{"formula": "Hf1 Se2 Sn1 Te2", "sg": "P3̄m1, no. 164", "case": "-3.6% uniaxial strain parallel to [0001]", "xc": "rev-vdW-DF2", "D(E) averaged from about 0.2 eV below to about 0.2 eV above EF [states/eV per atom]": 0.190, "strain-induced change in total energy [meV per atom]": 4.099, "σ_uniaxial (tensile > 0) [GPa]": -1.214}
{"formula": "TaWSe2Te2", "sg": "P-6m2", "xc": "rVV10", "frequency of the lowest Γ-point optical mode (negative values denote imaginary frequencies) [1/cm]": 19.53}
{"formula": "Cl5 Rb1 U1", "sg": "C2/c, no. 15", "xc": "r²SCAN+U shifted to the HSE06 gap", "principal index of refraction at λ = 589 nm with vibration direction 12° from c": 1.64, "index of refraction along b at a wavelength of 589 nm": 1.69, "index of refraction at 35° to the a-axis for a wavelength of 589 nm": 1.70}
{"formula": "1T-molybdenum disulfide", "xc": "PBEsol+DMFT", "calculated energy band gap [eV]": 0.00}
{"formula": "Ag1 Al2 I1 Te3", "sg": "Cm, no. 8", "xc": "r²SCAN+rVV10", "calculated energy band gap [eV]": 1.61}
{"formula": "Co2 Cu1 Ni1 Sn4", "sg": "C2/m, no. 12", "case": "in the unit cell of NiAu₂CuSn₄", "xc": "r2SCAN", "average nearest-neighbor distance ⟨dNN⟩ [angstrom]": 2.656, "mean bond length between the Co site and its 8 nearest neighbours [angstrom]": 2.692}
{"formula": "Ca3 Ni6 Pd1 Pt2", "sg": "R3̄m, no. 166", "xc": "r2SCAN", "cell volume per atom [Å³ per atom]": 15.7}
{"formula": "Fe3Pt4Ag", "sg": "P4/mmm", "xc": "PBEsol", "majority-spin plasma energy [eV]": 5.0, "density of states at the Fermi energy in the majority spin channel [per eV per atom]": 0.20, "EPC constant λ (majority spin)": 0.15, "majority-spin transport electron-phonon coupling constant": 0.14, "spin-resolved plasma frequency (minority channel) [eV]": 3.5, "minority-spin density of states at the Fermi level [per eV per atom]": 0.41}
{"formula": "Mg1 Rh3 Sc2", "sg": "P3̄m1, no. 164", "xc": "r2SCAN", "elastic stiffness C11 [GPa]": 228, "elastic stiffness C12 [GPa]": 100, "elastic stiffness C13 [GPa]": 101, "elastic stiffness C33 [GPa]": 225, "elastic stiffness C44 [GPa]": 68.1, "elastic stiffness C14 [GPa]": -4.1}
{"formula": "Ca3 La1 P3", "sg": "P2₁3, no. 198", "xc": "r2SCAN", "remark": "without LO-TO splitting", "highest Γ-point phonon frequency [1/cm]": 300}
{"formula": "O24 Ti15 Y1", "sg": "P1, no. 1", "xc": "r²SCAN+U", "E_form [eV/atom]": -3.19}
{"formula": "In2 Mg1 Ni3", "sg": "Cmmm, no. 65", "xc": "r2SCAN", "elastic stiffness C44 [GPa]": 85.9, "elastic stiffness C55 [GPa]": 80.5, "elastic stiffness C66 [GPa]": 23.4}